When Cu2MnSnSe2S2 (space group C2) is calculated with r2SCAN meta-GGA, the CV at 50 K is 67.2 J/(mol K), the CV at 100 K is 126.4 J/(mol K), the CV at 200 K is 172.8 J/(mol K), the CV at 298 K is 186.4 J/(mol K), the CV at 600 K is 196.0 J/(mol K) and the CV at 1000 K is 198.4 J/(mol K).